{"compound": "TiSBr", "space_group": "Pmmn", "method": "DFT-r2SCAN", "lowest principal plasma energy [eV]": 0.31, "solar absorption efficiency of a flat surface [%]": 63, "LSPR quality factor −ε′/ε″ (λ = 633 nm)": 0.00, "reflectivity R(λ = 633 nm) [%]": 25, "visible light transmittance of a film 10 nm thick [%]": 51, "polarization-dependent reflectance difference (633 nm) [points]": 13}
{"compound": "HfAu2Al", "space_group": "Fm-3m", "method": "WC", "remark": "doubtful", "mean magnitude of the group velocity on the Fermi surface [10⁵ m/s]": 7.905}